CrCa₄N₄ in P1̄, no. 2 by r2SCAN shifted to the HSE06 gap => refractive index at 589 nm in a direction 8° from the a axis 2.52, refractive index at 589 nm nearly normal to the ac plane 2.96, RI at 589 nm (8° from the c axis) 3.19
VCr₂I₆ in C2/m, no. 12 by r2SCAN+U+rVV10 shifted to the HSE06 gap => refractive index at 589 nm in a direction 4° from the a axis 1.94, n (λ = 589 nm, E nearly ⊥ ab) 2.26, RI at 589 nm (along b) 2.47
NpYCs₂S₄ in P2/m, no. 10 by r2SCAN+rVV10 shifted to the HSE06 gap => n(589 nm, E ⊥ ab) 2.24, RI at 589 nm (along b) 2.59, refractive index at 589 nm for light polarized along a 2.68
Pb₂BaIF₅ in P4/nmm, no. 129 by r2SCAN shifted to the HSE06 gap => refractive index perpendicular to the c axis at 589 nm 2.07, n (E ∥ c, λ = 589 nm) 2.00
BeZnS₂ in R3m, no. 160 by r2SCAN shifted to the HSE06 gap => refractive index perpendicular to the c axis at 589 nm 2.31, n (E ∥ c, λ = 589 nm) 2.35
PaSr₃Na₂Se₆ in C2/m, no. 12 by r2SCAN+rVV10 shifted to the HSE06 gap => RI at 589 nm (along b) 2.25, n(589 nm) nearly ⊥ bc 2.25, RI at 589 nm (8° from the c axis) 2.29
C₁₇H₁₆O₄S in Cc, no. 9 by r2SCAN+rVV10 shifted to the HSE06 gap => n (λ = 589 nm, E nearly ⊥ ab) 1.70, refractive index at 589 nm in a direction 8° from the a axis 1.80, RI at 589 nm (along b) 1.84
Rb3LiPa2S6 in C2/m by r2SCAN+rVV10 shifted to the HSE06 gap => n(589 nm, E ⊥ ab) 2.14, refractive index at 589 nm for light polarized along a 2.25, RI at 589 nm (along b) 2.25